Formula  Space group  Theory  Result
Zr2Te4O11Br2  No. 2  r2SCAN+rVV10  valence band DOS mass 0.84 mₑ; 300 K effective density of valence-band states NV 1.9e+19 per cm³; valence-band separation Ev1 − Ev2 0.31 eV
Fe3Sb2O4Br4  No. 64  r2SCAN+U+rVV10  valence band DOS mass 18 mₑ; 300 K effective density of valence-band states NV 1.9e+21 per cm³; VB1–VB2 splitting in the spin channel of the VBM 0.02 eV
CuGaF6  No. 12  r2SCAN+rVV10  valence band DOS mass 17 mₑ; 300 K effective density of valence-band states NV 1.7e+21 per cm³; VB1–VB2 splitting in the spin channel of the VBM 0.01 eV
NH4CuPO4·H2O  No. 14  r2SCAN+rVV10  valence band DOS mass 12 mₑ; 300 K effective density of valence-band states NV 1.1e+21 per cm³; VB1–VB2 splitting in the spin channel of the VBM 0.01 eV; ΔE to VB top of opposite spin 0.03 eV
Si2HI  No. 4  r2SCAN+rVV10  valence band DOS mass 0.91 mₑ; 300 K effective density of valence-band states NV 2.2e+19 per cm³; valence-band separation Ev1 − Ev2 0.40 eV
Ge3SCl4  No. 9  r2SCAN+rVV10  valence band DOS mass 6.2 mₑ; 300 K effective density of valence-band states NV 3.9e+20 per cm³; valence-band separation Ev1 − Ev2 0.03 eV
C5H8NO8PSr2  No. 2  r2SCAN+rVV10  valence band DOS mass 11 mₑ; 300 K effective density of valence-band states NV 9.4e+20 per cm³; valence-band separation Ev1 − Ev2 0.15 eV
ordered MgI1.5Br0.5  No. 12  r2SCAN+rVV10  valence band DOS mass 1.8 mₑ; 300 K effective density of valence-band states NV 6e+19 per cm³; valence-band separation Ev1 − Ev2 0.10 eV
NaFeBr3  No. 40  r2SCAN+U+rVV10  valence band DOS mass 10 mₑ; 300 K effective density of valence-band states NV 8e+20 per cm³; VB1–VB2 splitting in the spin channel of the VBM 0.04 eV
Sn3Se2S2  No. 12  r2SCAN+rVV10  valence band DOS mass 2.3 mₑ; 300 K effective density of valence-band states NV 8.5e+19 per cm³; valence-band separation Ev1 − Ev2 0.14 eV
FeS  Cmme  r2SCAN+rVV10  valence band DOS mass 3.4 mₑ; 300 K effective density of valence-band states NV 1.5e+20 per cm³; VB1–VB2 splitting in the spin channel of the VBM 0.52 eV
RhTe2Br  No. 12  r2SCAN+rVV10  valence band DOS mass 0.48 mₑ; 300 K effective density of valence-band states NV 8.2e+18 per cm³; valence-band separation Ev1 − Ev2 0.62 eV
CsC4O3SF9  No. 4  r2SCAN+rVV10  valence band DOS mass 6.9 mₑ; 300 K effective density of valence-band states NV 4.5e+20 per cm³; valence-band separation Ev1 − Ev2 0.00 eV